crystal; space group; method; remark; result
rubidium tetrafluoroborate (RbBF4); No. 63; AM05; -; "conventional cell volume (24 atoms) 437.8 Å³; volume per atom 18.24 Å³"
Hg5S2Se2Te; No. 160; Stillinger-Weber (force field); -; "conventional cell volume (hexagonal axes) 834.4 Å³; number of formula units Z 3"
NaInCl4; C2/m; r2SCAN+rVV10; -; "conventional cell volume 302.4 Å³; number of atoms in the cell 12"
Mn2FePt3; No. 47; PBEsol; not the ground state; "conventional cell volume 83.78 Å³; number of atoms in the cell 6"
PbSnH4; No. 129; rVV10; -; "conventional cell volume 169.2 Å³; number of formula units Z 2"
La3CuAu3; Imm2; r2SCAN; -; "conventional cell volume 361.5 Å³; number of atoms in the cell 14"
Ta3Zn; No. 223; vdW-DF-cx; -; "conventional cell volume (Z = 2) 134.4 Å³; volume per atom 16.80 Å³"
Pt4Sn3Si3; P-6m2; PET-MAD-S 1.6 (machine-learned potential); -; "conventional cell volume 189.0 Å³; number of atoms in the cell 10"
CrTi2O5; No. 65; r2SCAN+U; -; "conventional cell volume 407.0 Å³; number of atoms in the cell 32"
Pb3STe2; No. 164; PBE; -; conventional cell volume (Z = 1) 193.9 Å³
HfSnO4; No. 65; HSE06; -; "conventional cell volume 146.8 Å³; number of atoms in the cell 12"
Mo3Pt5; No. 123; vdW-DF3-opt1; -; "conventional cell volume 120.7 Å³; number of formula units Z 1"
lanthanum niobate (LaNbO4); No. 13; PBEsol; -; conventional cell volume (12 atoms) 161.8 Å³
Sn2C; Cmcm; r2SCAN; -; "conventional cell volume 861.5 Å³; number of formula units Z 12"
Hf5CN4; No. 166; r2SCAN; -; conventional cell volume (hexagonal axes, Z = 3) 353.4 Å³
Mg2ScNi9; No. 166; PBEsol; -; "conventional cell volume (hexagonal axes) 448.3 Å³; number of formula units Z 3"
NiCu3Al2; No. 164; EAM (force field); -; "conventional cell volume (Z = 1) 80.12 Å³; volume per atom 13.35 Å³"
Pd2B; C2/m; PET-OMat-S (machine-learned potential); -; "conventional cell volume 146.6 Å³; number of atoms in the cell 12"
Sc4FePd; P4/mmm; PET-OMat-S (machine-learned potential); -; "conventional cell volume (Z = 1) 118.8 Å³; volume per atom 19.80 Å³"
FePd2Ni6; No. 12; PET-OMat-S (machine-learned potential); -; "conventional cell volume 215.4 Å³; number of formula units Z 2"
Cs2RbHgF6; No. 225; r2SCAN; -; "conventional cell volume 874.4 Å³; number of formula units Z 4"
Co2GeSi; No. 4; PET-OMAD-S+D3(BJ) (machine-learned potential); -; "conventional cell volume 86.94 Å³; number of formula units Z 2; volume per atom 10.87 Å³"
BiSI; P3m1; rev-vdW-DF2; -; "conventional cell volume (3 atoms) 97.89 Å³; volume per atom 32.63 Å³"
PbSbO2Cl; Cmcm; r2SCAN; -; conventional cell volume (Z = 4) 379.8 Å³